{"formula": "Hg3WO6", "sg": "P-1", "xc": "AMSET (on r2SCAN's bands)", "μe in the photodiode [cm² V⁻¹ s⁻¹]": 14.9, "μp in the photodiode [cm² V⁻¹ s⁻¹]": 1.3}
{"formula": "monoclinic PbGa2O5", "sg": "C2/c", "case": "wavelength: 355, thickness: 2000, diameter: 80, bias: 5, gap: HSE06, bands: hse06", "xc": "AMSET (on HSE06's bands)", "μe in the photodiode [cm² V⁻¹ s⁻¹]": 262.7, "μp in the photodiode [cm² V⁻¹ s⁻¹]": 6.6}